## tetragonal CsPb2Cl5 in I4/mcm, #140, (103) slab
r2SCAN+rVV10 results
surface energy per unit area: 0.29 J m-2

## L-Mg2NF(001)/cation-ordered rock-salt Li3NbO4(100) junction
r2SCAN+rVV10 with HSE06 band edges results
ΔEv (film relative to the substrate): 2.06 eV
ΔEc (film relative to the substrate): 0.249 eV

## orthorhombic TiSe5 in Cmcm, #63, hole carriers
HSE06 + SOC results
(S²σ/τ)_max at T = 300 K: 9.9 ×10¹⁰ W/(m K² s)
(S²σ/τ)_max at T = 600 K: 16 ×10¹⁰ W/(m K² s)
(S²σ/τ)_max at T = 900 K: 24 ×10¹⁰ W/(m K² s)

## CaLaRh2 in Fm-3m
r2SCAN meta-GGA results
formation enthalpy: -0.52 eV atom⁻¹

## orthorhombic HfNbMo6 in Amm2, #38
r2SCAN meta-GGA results
C44: 69.3 GPa
C55: 134 GPa
C66: 73.6 GPa

## Ni3Sb in I4/mmm
DFT (PBEsol) results
second-order elastic constant C13: 170.2 GPa
second-order elastic constant C33: 241.1 GPa
second-order elastic constant C44: 74.89 GPa
intraband plasma frequency ωp (isotropic average): 5.239 eV
intraband plasma energy for polarisation parallel to the basal plane: 4.875 eV
Drude plasma energy ħω_p along the c axis: 5.900 eV

## alpha-antimony telluride
r2SCAN+rVV10, corrected for spin-orbit coupling results
formation enthalpy: -0.12 eV atom⁻¹
measured: formation enthalpy -56.5 kJ/mol (rhombohedral, 298 K)

## monoclinic Ca3Zn4Ge2 in C2/m, #12
r2SCAN meta-GGA results
average Bader charge of Ca: 1.39 e
average Bader charge of Zn: -0.40 e
average Bader charge of Ge: -1.29 e

## melt-quenched amorphous B0.55Ca0.45O1.28
r2SCAN+rVV10 results
remark: a learned potential made the glass
average Born effective charge of B: 2.07 e
average Born effective charge of Ca: 2.36 e
average Born effective charge of O: -1.73 e

## Z-phase TaCrN in P4/nmm
PET-OMat-S (machine-learned potential) results
Voigt–Reuss–Hill shear modulus: 161.6 GPa
aggregate Young's modulus Y (VRH): 411.6 GPa
second-order elastic constant C11: 542.3 GPa
second-order elastic constant C12: 283.9 GPa
second-order elastic constant C13: 148.1 GPa
second-order elastic constant C33: 508.9 GPa

## tetragonal Ga4GeO4 in I-4, #82
r2SCAN meta-GGA results
mean atomic volume: 15.6 Å3/atom

## rhombohedral Cd5Hg2Se2Te5 in R3m, #160
HSE06 hybrid DFT results
calculated band-gap energy: 0.36 eV

## orthorhombic Hf4Ni3Pt in Pmm2, #25
r2SCAN meta-GGA results
plasma energy: 3.61 eV
root mean square (RMS) electron velocity on the Fermi surface: 3.92 ×10⁵ m/s
product of resistivity and mean free path: 15.9 ×10⁻¹⁶ Ω m²
ωp,min: 3.15 eV
ħω_p (max): 4.19 eV
ρλ product along the best axis: 12.1 ×10⁻¹⁶ Ω m²

## SrLaMg6 in Amm2
r2SCAN meta-GGA results
absolute value of the nuclear quadrupole coupling constant of lanthanum: 23.0 MHz
highest nuclear quadrupole resonance frequency of lanthanum: 4.91 MHz

## orthorhombic La3Bi2Se in Immm, #71
r2SCAN+rVV10 results
number of 5d electrons per lanthanum atom in filled states: 2.0
number of 4f electrons per lanthanum atom in filled states: 0.2
barycentre of the filled part of the La 4f band referenced to the Fermi energy: -1.93 eV
number of 6s electrons per bismuth atom in filled states: 1.6
barycentre of the filled part of the Bi 6s band referenced to the Fermi energy: -10.85 eV
number of 6p electrons per bismuth atom in filled states: 3.7

## orthorhombic La3AlO6 in Cmc21, #36, absolute temperature 300 K
r2SCAN meta-GGA results
frequency at 50% cumulative lattice thermal conductivity: 48 cm^-1
frequency at 90% cumulative lattice thermal conductivity: 207 cm^-1

## tetragonal Hf2Pt2Au in P4/mbm, #127
r2SCAN meta-GGA results
interband part of Im ε(ω) at a photon energy of 0.5 eV: 66
interband part of Im ε(ω) at a photon energy of 0.75 eV: 48
interband part of Im ε(ω) at a photon energy of 1 eV: 34
interband part of Im ε(ω) at a photon energy of 1.25 eV: 21
interband part of Im ε(ω) at a photon energy of 1.5 eV: 18
interband part of Im ε(ω) at a photon energy of 2 eV: 12

## Ba3CuTa2O9 in C2/m
r2SCAN+U results
E_above_hull: 0.0 meV per atom
density: 7.90 g/cm^3
formation enthalpy with spin-orbit coupling: -3.059 eV atom⁻¹

## orthorhombic BaCu2Ge2O7 in Pnma, #62
HSE06 hybrid DFT results
calculated minimum vertical gap between the valence and conduction bands: 4.12 eV

## tetragonal Mg2MoO4 in P4122, #91
r2SCAN+U shifted to the HSE06 gap results
calculated offset of the absorption onset above the band gap: 0.23 eV
E_onset (direct absorption, α = 10/μm): 3.97 eV
optical absorption coefficient for vertical transitions at a wavelength of 589 nm: 1.1 per μm
photovoltaic efficiency limit of a 0.5 μm film from direct optical transitions: 8.8 %

## monoclinic PbNb2O6 (lead metaniobate) in C2/m, #12
HSEsol results
remark: doubtful
harmonic average of the effective mass of holes over crystal directions: 0.694 m_e

## tetragonal Sr2Ga7Sn in P-4m2, #115
r2SCAN meta-GGA results
real relative permittivity (n² − k²) at 633 nm: 2.6
imaginary dielectric function ε2(633 nm): 27

## orthorhombic Li2NiO2, hole carriers
HSE06 + SOC results
(S²σ/τ)_max at T = 300 K: 23 ×10¹⁰ W/(m K² s)
(S²σ/τ)_max at T = 600 K: 47 ×10¹⁰ W/(m K² s)
(S²σ/τ)_max at T = 900 K: 59 ×10¹⁰ W/(m K² s)

## ferroelectric LiNbO3 in R3c, interstitial Ti, in the growth that favours it most
r2SCAN with HSE06 band edges results
formation energy at the VBM for charge state +4: -14.01 eV
formation energy at the VBM for charge state +2: -6.06 eV

## monoclinic Cs2UO2Cl4 (cesium uranyl chloride) in C2/m, #12
r2SCAN+rVV10 results
U–O nearest-neighbor distance: 1.78 Å
U–Cl nearest-neighbor distance: 2.67 Å
Cs–O nearest-neighbor distance: 3.19 Å

## orthorhombic BaCO3(101)/cubic SrTiO3(100) junction
r2SCAN+rVV10 with HSE06 band edges results
ΔEv (film relative to the substrate): -0.51 eV
ΔEc (film relative to the substrate): 2.42 eV

## orthorhombic Rb5LaO4 in Pmmn, #59
r2SCAN+rVV10 shifted to the HSE06 gap results
index of refraction for a-polarized light (589 nm): 1.77
refractive index for 589 nm light polarised parallel to the b-axis: 1.77
refractive index along the c axis at 589 nm: 1.75

## melt-quenched amorphous Ge0.18Te0.34Se0.48
r2SCAN+rVV10 results
remark: a learned potential made the glass; this method failed its lab check; its conductivities tend to be low
Allen–Feldman thermal conductivity κAF at T = 100 K: 0.115 W m⁻¹ K⁻¹
Allen–Feldman thermal conductivity κAF at T = 150 K: 0.119 W m⁻¹ K⁻¹
Allen–Feldman thermal conductivity κAF at T = 200 K: 0.121 W m⁻¹ K⁻¹
Allen–Feldman thermal conductivity κAF at T = 250 K: 0.122 W m⁻¹ K⁻¹
Allen–Feldman thermal conductivity κAF at T = 400 K: 0.124 W m⁻¹ K⁻¹
Allen–Feldman thermal conductivity κAF at T = 500 K: 0.124 W m⁻¹ K⁻¹

## orthorhombic Ba3SnO4 in Pmn21, #31
HSE06 hybrid DFT results
calculated minimum vertical gap between the valence and conduction bands: 3.57 eV
calculated Eg (with SOC): 2.90 eV
calculated minimum direct band gap with spin-orbit coupling: 3.54 eV

## tetragonal Mg2PtCu in P4/mmm, #123
r2SCAN meta-GGA results
resistivity–mean free path product along the worst axis: 13.9 ×10⁻¹⁶ Ω m²

## Im-3m Li(100) on I-42m NiSi3P4(102)
r2SCAN+rVV10 results
shortest nearest-neighbour distance across the interface: 2.32 Å
interfacial dipole shift: -2.13 eV

## IrSe2F in R3m
r2SCAN+rVV10 results
specific heat at constant volume at 298 K: 0.245 J/g·K